Calculated properties

r²SCAN run on trigonal Hf1 Ir1 O6 Y1 (P-31c) finished: O 2p orbital occupancy per atom = 4.9, occupied O 2p band center relative to the valence band maximum = -3.66 eV
r²SCAN run on tetragonal Ca3 Ga1 (P4_2/n) finished: Ga 4s orbital occupancy per atom = 1.7, occupied Ga 4s band center relative to the Fermi level = -5.77 eV, Ga 4p orbital occupancy per atom = 3.7, occupied Ga 4p band center relative to the Fermi level = -1.15 eV
r²SCAN run on orthorhombic Cu5 La1 P3 (Cmcm) finished: La 5d orbital occupancy per atom = 2.2, occupied La 5d band center relative to the Fermi level = -3.52 eV, La 4f orbital occupancy per atom = 0.3, occupied La 4f band center relative to the Fermi level = -1.77 eV, Cu 3d orbital occupancy per atom = 9.7, occupied Cu 3d band center relative to the Fermi level = -3.58 eV
r2SCAN+U run on orthorhombic Cu1 H1 O5 Sr1 V1 (P2_12_12_1) finished: Cu 3d orbital occupancy per atom = 9.2, occupied Cu 3d band center relative to the valence band maximum = -3.11 eV, V 3d orbital occupancy per atom = 2.9, occupied V 3d band center relative to the valence band maximum = -3.25 eV, O 2p orbital occupancy per atom = 5.0, occupied O 2p band center relative to the valence band maximum = -2.46 eV
r²SCAN run on orthorhombic Mg1 Sr12 Zn5 (Immm) finished: Zn 3d orbital occupancy per atom = 10, occupied Zn 3d band center relative to the Fermi level = -7.25 eV
r2SCAN+rVV10 run on triclinic C9H11Cl3N2O3 (P-1) finished: C 2p orbital occupancy per atom = 2.5, occupied C 2p band center relative to the valence band maximum = -5.32 eV, H 1s orbital occupancy per atom = 0.6, occupied H 1s band center relative to the valence band maximum = -5.19 eV, O 2p orbital occupancy per atom = 4.5, occupied O 2p band center relative to the valence band maximum = -4.74 eV
r²SCAN run on tetragonal Ba2 Ga1 Ge3 Pt4 (P-4m2) finished: Ga 4p orbital occupancy per atom = 2.1, occupied Ga 4p band center relative to the Fermi level = -3.51 eV, Ge 4s orbital occupancy per atom = 1.6, occupied Ge 4s band center relative to the Fermi level = -8.72 eV, Ge 4p orbital occupancy per atom = 3.0, occupied Ge 4p band center relative to the Fermi level = -3.46 eV
r²SCAN run on tetragonal Al1 Ga3 Pd4 Y2 (P-4m2) finished: Y 4d orbital occupancy per atom = 1.9, occupied Y 4d band center relative to the Fermi level = -2.45 eV, Pd 4d orbital occupancy per atom = 9.2, occupied Pd 4d band center relative to the Fermi level = -3.68 eV, Ga 4s orbital occupancy per atom = 1.2, occupied Ga 4s band center relative to the Fermi level = -6.87 eV
r²SCAN run on Rh5PdSn3 (P63/mcm) finished: Sn 5p orbital occupancy per atom = 2.5, occupied Sn 5p band center relative to the Fermi level = -4.06 eV
r²SCAN run on monoclinic Au2 Ga2 Ni1 (P2_1/m) finished: Ni 3d orbital occupancy per atom = 8.9, occupied Ni 3d band center relative to the Fermi level = -1.75 eV, Au 5d orbital occupancy per atom = 9.6, occupied Au 5d band center relative to the Fermi level = -5.11 eV, Ga 4s orbital occupancy per atom = 1.3, occupied Ga 4s band center relative to the Fermi level = -6.58 eV
r²SCAN run on monoclinic Bi4 Br2 O5 (P2_1) finished: Br 4p orbital occupancy per atom = 5.6, occupied Br 4p band center relative to the valence band maximum = -1.04 eV
r2SCAN+rVV10 run on rhombohedral Cd4 Hg1 Te5 (R3m) finished: Hg 5d orbital occupancy per atom = 10, occupied Hg 5d band center relative to the valence band maximum = -6.76 eV, Cd 4d orbital occupancy per atom = 10, occupied Cd 4d band center relative to the valence band maximum = -8.47 eV, Te 5s orbital occupancy per atom = 1.9, occupied Te 5s band center relative to the valence band maximum = -10.98 eV
r²SCAN run on La3Pd8Cu (R3m) finished: Cu 3d orbital occupancy per atom = 9.8, occupied Cu 3d band center relative to the Fermi level = -2.21 eV
r2SCAN+rVV10 run on monoclinic Br1 Te2 U1 (C2/m) finished: U 6d orbital occupancy per atom = 2.6, U 5f orbital occupancy per atom = 2.9, occupied U 5f band center relative to the Fermi level = -0.95 eV, Te 5s orbital occupancy per atom = 1.7, occupied Te 5s band center relative to the Fermi level = -10.67 eV, Te 5p orbital occupancy per atom = 4.1
r²SCAN run on rhombohedral Al9 Ca1 Y2 (R-3m) finished: Y 4d orbital occupancy per atom = 2.3, occupied Y 4d band center relative to the Fermi level = -2.08 eV, Al 3p orbital occupancy per atom = 2.3, occupied Al 3p band center relative to the Fermi level = -3.66 eV
r²SCAN run on SrNi3Ga2 (P6/mmm) finished: Ni 3d orbital occupancy per atom = 8.9, occupied Ni 3d band center relative to the Fermi level = -1.84 eV, Ga 4s orbital occupancy per atom = 1.3, occupied Ga 4s band center relative to the Fermi level = -6.91 eV, Ga 4p orbital occupancy per atom = 2.5, occupied Ga 4p band center relative to the Fermi level = -3.24 eV